With r2SCAN meta-GGA, we obtain for La$_{2}$MnNi$_{3}$Sb$_{4}$ (P$\bar{4}$m2) an average Bader charge of La of 1.53 e, an average Bader charge of Mn of 0.50 e, an average Bader charge of Ni of -0.41 e and an average Bader charge of Sb of -0.58 e.
Calculations on CaAu$_{2}$Sn (Fm$\bar{3}$m) with r2SCAN meta-GGA yield an average Bader charge of Ca of 1.41 e, an average Bader charge of Au of -0.88 e and an average Bader charge of Sn of 0.35 e.